Calculated properties

tetragonal titanium zinc silicide TiZn2Si in P4/mmm, biaxial ε∥ = -2%, (001) plane | SOGGA | calculated band gap: 0.00 eV
Ba2AsP7 in P1 | HSE06 hybrid DFT | calculated band gap: 1.18 eV
rhombohedral calcium magnesium selenide Ca4MgSe5 in R-3m | DFT (PBEsol) | calculated band gap: 1.92 eV
tetragonal intermetallic Rh4ZnIn3 in P4/mmm | r2SCAN meta-GGA | calculated band gap: 0.00 eV
orthorhombic intermetallic Mo3Ni in Cmmm | MVS | calculated band gap: 0.00 eV
MnNb2Te4 in C2/m | HSE06 hybrid DFT | calculated band gap: 0.00 eV
Ga3AlN2P2 in Amm2 | HISS | calculated band gap: 0.85 eV
CsMnPO4 in Pna21 | HSE06 hybrid DFT | calculated band gap: 4.97 eV
rhombohedral zirconium vanadium tungsten oxide Zr15V2W31O128 in R3 | HSE06 hybrid DFT | calculated band gap: 2.42 eV
orthorhombic C10H6As4S4 in Fmmm | r2SCAN+D3(BJ)-ATM | calculated band gap: 0.41 eV
monoclinic calcium gold nitride Ca6AuN3 in P21/m | r2SCAN meta-GGA | calculated band gap: 0.00 eV
trigonal barium zinc indium germanide Ba3Zn2In2Ge4 in P-3m1 | r2SCAN meta-GGA | calculated band gap: 0.00 eV
cubic cesium lithium aluminum chloride Cs2LiAlCl6 in Fm-3m | HSE06 hybrid DFT | calculated band gap: 5.36 eV
KZnPS4 in P21/m | HSE06 hybrid DFT | calculated band gap: 3.17 eV
(100)-oriented tetragonal ordered PbSe0.4Te0.6 surface in I4/mmm, 4.5 Å slab | HSE12 | calculated band gap: 1.99 eV
trigonal magnesium vanadium oxide Mg11V10O21 in P-3m1 | HSE06 hybrid DFT | calculated band gap: 2.91 eV
Sr2Cu2CoO2S2 in I4/mmm | HSE06 hybrid DFT | calculated band gap: 2.64 eV
rhombohedral ordered ZnS0.5Te0.5 in R3m | mTASK | calculated band gap: 1.80 eV [experimental value: ZnS0.5Te0.5 (alloy): band gap 2.36 eV]
rhombohedral sodium indium iridium sulfide Na2InIrS4 in R-3m, start: r²SCAN | GW (G0W0 from r2SCAN) | calculated band gap: 2.30 eV
rhombohedral thallium gallium fluoride TlGaF6 in R-3 | GW (G0W0 from HSE06) | calculated band gap: 6.86 eV
rhombohedral tungsten disulfide | B1WC | calculated band gap: 1.76 eV [experimental value: optical gap 2.07 eV (3R)]
orthorhombic copper cobalt fluoride CuCoF4 in Cmmm | HSE06 hybrid DFT | calculated band gap: 3.03 eV
trigonal CsGeSbBr6 in P312 | evGW0@PBEsol | calculated band gap: 4.33 eV
triclinic thallium neptunium chloride Tl6NpCl12 in P-1 | r2SCAN+U | calculated band gap: 1.50 eV